Within r2SCAN+D3(BJ), C in Fd-3m is found to have a cell volume of 44.87 Å³, a number of atoms in the cell of 8 and a volume per atom of 5.609 Å³.

Within r2SCAN, Ta<sub>3</sub>Ga<sub>2</sub>N in P4<sub>1</sub>32, #213 is found to have a unit cell volume (Z = 4) of 340.1 Å³.

CaCu5-type LaCo<sub>5</sub> in P6/mmm, #191 was studied in r2SCAN, where its unit cell volume equals 88.50 Å³ and its number of formula units Z equals 1.

Within PBEsol, CoNi<sub>5</sub>Cu<sub>10</sub> in Cmmm, #65 is found to have a cell volume V of 350.3 Å³ and a number of formula units Z of 2.

Within r2SCAN, Mg2Cd3Te5 in R-3m is found to have a volume of the conventional unit cell (hexagonal axes) of 825.0 Å³ and a number of formula units Z of 3.

Within r2SCAN, CsCdI3 in Pm-3m is found to have a conventional cell volume (Z = 1) of 214.1 Å³ and a volume per atom of 42.81 Å³.

Within r2SCAN, CrRu<sub>2</sub>Rh<sub>2</sub> in R-3m, #166 is found to have a cell volume (hexagonal axes, 15 atoms) of 203.8 Å³.

Sc4GeTe4 in P41 was studied in r2SCAN+rVV10, where its unit-cell volume equals 954.7 Å³ and its number of formula units Z equals 4.